First-principles data

| Formula | Symmetry | Case | Functional | Remark | Result |
|---|---|---|---|---|---|
| HfMnSi | No. 62 | - | r2SCAN meta-GGA | - | calculated band gap with spin-orbit coupling 0.00 eV |
| Ti0.5V0.5B2 | No. 191 | random alloy | r2SCAN meta-GGA | - | mixing energy 8.3 meV/atom; interaction parameter 0.100 eV per shared site; density 4.84 g/cm³; volume above Vegard's law -0.1 % |
| CsCrW2O8 | P-3m1 | - | r2SCAN+U | - | volume 18.9 Å³ per atom |
| Rb3Cr(OH)6 | R-3c | (10-14) surface, ending in H over Rb0.5OH2 (out of RbO2H2), Rb0.5O (out of RbO2H2), O and RbCr, from the bulk band edges | HSE06 hybrid DFT | - | surface electron affinity 0.14 eV |
| orthorhombic LaScO3 | Pnma | Zr on Sc's site | the study of a defect in HSE06 (with r2SCAN's lattice and size correction) | - | Zr's donor level below the conduction-band bottom, by HSE06 0.48 eV; defect's deepest level by HSE06, from the nearer band edge 0.48 eV |
| CrAsSe | No. 198 | - | r2SCAN+SOC | - | orbital moments (spins along a, Cr) -0.014 μB |
| Ca2Cu4AsP3 | P-4m2 | - | r2SCAN meta-GGA | - | interband ε2 (3 eV) 14; interband ε2 (5 eV) 7.9 |
| LaSc4As5 | No. 87 | - | r2SCAN meta-GGA | - | volume 22.5 Å³ per atom |
| Y2Pt2Sn | P4/mbm | - | r2SCAN meta-GGA | - | shear modulus 39.3 GPa; Young's modulus 105 GPa; Poisson ratio 0.34; density 10.4 g/cm³; hydrostatic bulk modulus 110 GPa; universal anisotropy index 0.32 |
| ScBO3 | No. 4 | (100) face | r2SCAN meta-GGA | - | surface ionization energy 7.24 eV |
| BaReH9 | No. 194 | - | r2SCAN meta-GGA | - | electronic permittivity 3.57; ionic permittivity 6.93; refractive index 1.89; birefringence 0.065; reflectance below the gap 0.095; electronic polarisability 12.5 Å³ per formula unit |
| Ba(BF4)2 | No. 12 | - | HSE06 hybrid DFT | - | calculated least direct gap 10.64 eV; calculated band gap with spin-orbit coupling 10.62 eV |
| CaCo7O12 | No. 204 | - | PET-OMat-S (machine-learned potential) | not the ground state | volume 9.2 Å³ per atom |
| Zn3PBr2Cl | Pm | - | r2SCAN+rVV10 | - | energy of formation -0.84 eV per atom |
| SrMgMn(PO4)2 | No. 2 | - | HSE06 hybrid DFT | - | sizes of the largest moments within atomic spheres (Mn) 4.15 μB |
| ordered Ga0.4Al0.6N | No. 160 | (0001) in-plane biaxial strain of -2.4% | r2SCAN meta-GGA | - | lowest optical phonon at the zone centre (negative if imaginary) 101.5 cm⁻¹; mean lattice thermal conductivity at 300 K 157.7 W/(m K); lattice thermal conductivity across the c axis at 300 K 191.6 W/(m K); mean lattice thermal conductivity at 300 K with a single isotope of each element 171.0 W/(m K) |